Calculated properties

r2SCAN predicts that Hf3OTa (Pm-3m, no. 221) (remark: the crystal is unstable) has an energy released on reaction with solid magnesium of 1.19 eV per Mg atom.